Calculated properties

Crystal & Space group & Method & Rms displacement along one axis at 0 K (Ba) [Å] & Rms displacement along one axis at 0 K (La) [Å] & Rms displacement along one axis at 0 K (Ni) [Å] & Rms displacement along one axis at 0 K (Te) [Å] & Rms displacement along one axis at 0 K (O) [Å] \\
\hline
Ba$_{2}$La$_{2}$NiTe$_{2}$O$_{12}$ & R$\bar{3}$ & r2SCAN+U & 0.037 & 0.033 & 0.039 & 0.028 & 0.058 \\